First-principles data

At the DFT (r2SCAN) level, LiCu5O8 in I-4m2 shows a unit cell volume (Z = 2) of 274.1 Å³ and a volume per atom of 9.790 Å³.